DFT results

At the DFT-PBEsol level, VTiCN in R3m shows a cell volume V (hexagonal axes, 12 atoms) of 108.9 Å³ and a volume per atom of 9.076 Å³.